Computed values

[r2SCAN+rVV10] Ag(111) on LaAlO3(10−14) (rhombohedral perovskite structure): spacing = 2.22 Å
[r2SCAN+rVV10] NiSi2(110) (fluorite structure)/Pt(111) interface: spacing = 1.91 Å
[r2SCAN+rVV10] NaF(110) (rock salt structure)/Cd(0001) interface: spacing = 2.74 Å
[r2SCAN+rVV10] Ag(111) on LaPO4(001) (monazite structure): spacing = 2.15 Å
[r2SCAN+rVV10] LiF(001) (rock salt structure)/Mo(110) interface: spacing = 2.67 Å
[r2SCAN+rVV10] CoAl(110) on HfO2(101) (tetragonal zirconia structure): spacing = 1.46 Å
[r2SCAN+rVV10] HfO2(110) (polar orthorhombic hafnia structure)/Ta(110) interface: spacing = 1.65 Å
[r2SCAN+rVV10] Hf-terminated SrHfO3(010) (orthorhombic perovskite structure)/Cd(0001) interface: spacing = 2.63 Å
[r2SCAN+rVV10] LiTaO3(10−10) (lithium niobate structure)/Ir(001) interface: spacing = 1.69 Å
[r2SCAN+rVV10] La-terminated La2SiO5(010) (X1 oxyorthosilicate structure)/Ni(001) interface: spacing = 1.69 Å
[r2SCAN+rVV10] ZrO2(−111) (baddeleyite structure)/AgMg(110) interface: spacing = 1.78 Å
[r2SCAN+rVV10] Cu(001) on ZnO(10−10) (wurtzite structure): spacing = 2.02 Å